Simulation summary

Formula & Space group & System & Functional & Remark & Result \\
\hline
monoclinic Hg₃TeS₂ & Cc & electrons & r2SCAN + SOC & The undoped crystal's own electrons and holes change the coefficient by 10 μV/K or more up to 10¹⁸ per cm³ at 300 K, up to 10¹⁹ at 600 K and up to 10¹⁹ at 900 K, and the second set's often at heavier doping and lower temperature too. Those values hang on the gap, and on giving electrons and holes the same relaxation time. r2SCAN usually makes a gap too narrow & Seebeck coefficient at 300 K and a carrier concentration of 1e+18 cm⁻³ -80 μV/K; Seebeck coefficient at 300 K and a carrier concentration of 1e+19 cm⁻³ -59 μV/K \\
Ba4Te2SeS & P2/m & holes & HSE06 + SOC & - & Seebeck coefficient at 300 K and a carrier concentration of 1e+18 cm⁻³ 419 μV/K; Seebeck coefficient at 300 K and a carrier concentration of 1e+19 cm⁻³ 231 μV/K; Seebeck coefficient at 300 K and a carrier concentration of 1e+20 cm⁻³ 97 μV/K; Seebeck coefficient at 300 K and a carrier concentration of 1e+21 cm⁻³ 43 μV/K \\
ThCl4 & I41/a & electrons & r2SCAN + SOC & The electrons are so heavy that they may hop rather than move in bands, which the calculation assumes & Seebeck coefficient at 300 K and a carrier concentration of 1e+18 cm⁻³ -825 μV/K; Seebeck coefficient at 300 K and a carrier concentration of 1e+19 cm⁻³ -627 μV/K; Seebeck coefficient at 300 K and a carrier concentration of 1e+20 cm⁻³ -428 μV/K; Seebeck coefficient at 300 K and a carrier concentration of 1e+21 cm⁻³ -229 μV/K \\
tetragonal Sr₂AgCuO₄ & P4/mmm & holes & r2SCAN + SOC & The undoped crystal's own electrons and holes change the coefficient by 10 μV/K or more up to 10²¹ per cm³ at 300 K, up to 10²¹ at 600 K and up to 10²¹ at 900 K, and the second set's often at heavier doping and lower temperature too. Those values hang on the overlap, and on giving electrons and holes the same relaxation time. r2SCAN can close a real gap. HSE06 gives these bands no gap & Seebeck coefficient at 300 K and a carrier concentration of 1e+18 cm⁻³ 7 μV/K; Seebeck coefficient at 300 K and a carrier concentration of 1e+19 cm⁻³ 7 μV/K; Seebeck coefficient at 300 K and a carrier concentration of 1e+20 cm⁻³ 6 μV/K; Seebeck coefficient at 300 K and a carrier concentration of 1e+21 cm⁻³ 5 μV/K \\
rhombohedral PbSnTe₂ & R3m & holes & HSE06 + SOC & - & Seebeck coefficient at 300 K and a carrier concentration of 1e+18 cm⁻³ 226 μV/K; Seebeck coefficient at 300 K and a carrier concentration of 1e+19 cm⁻³ 165 μV/K; Seebeck coefficient at 300 K and a carrier concentration of 1e+20 cm⁻³ 91 μV/K; Seebeck coefficient at 300 K and a carrier concentration of 1e+21 cm⁻³ 23 μV/K \\
monoclinic Li₂Sn(OH)₆ & P2₁/c & electrons & HSE06 + SOC & - & Seebeck coefficient at 300 K and a carrier concentration of 1e+18 cm⁻³ -403 μV/K; Seebeck coefficient at 300 K and a carrier concentration of 1e+19 cm⁻³ -212 μV/K; Seebeck coefficient at 300 K and a carrier concentration of 1e+20 cm⁻³ -66 μV/K \\
orthorhombic TiNiSi & - & holes & HSE06 + SOC & - & Seebeck coefficient at 300 K and a carrier concentration of 1e+18 cm⁻³ -17 μV/K; Seebeck coefficient at 300 K and a carrier concentration of 1e+19 cm⁻³ -16 μV/K; Seebeck coefficient at 300 K and a carrier concentration of 1e+20 cm⁻³ -5 μV/K; Seebeck coefficient at 300 K and a carrier concentration of 1e+21 cm⁻³ 52 μV/K \\
monoclinic Bi₂Sn₄Se₇ & C2/m & holes & r2SCAN + SOC & The undoped crystal's own electrons and holes change the coefficient by 10 μV/K or more up to 10²⁰ per cm³ at 300 K, up to 10²⁰ at 600 K and up to 10²¹ at 900 K, and the second set's often at heavier doping and lower temperature too. Those values, of which some even have their sign reversed, hang on the overlap, and on giving electrons and holes the same relaxation time. r2SCAN can close a real gap. HSE06 gives these bands no gap & Seebeck coefficient at 300 K and a carrier concentration of 1e+18 cm⁻³ -54 μV/K; Seebeck coefficient at 300 K and a carrier concentration of 1e+19 cm⁻³ -44 μV/K; Seebeck coefficient at 300 K and a carrier concentration of 1e+20 cm⁻³ 53 μV/K; Seebeck coefficient at 300 K and a carrier concentration of 1e+21 cm⁻³ 18 μV/K \\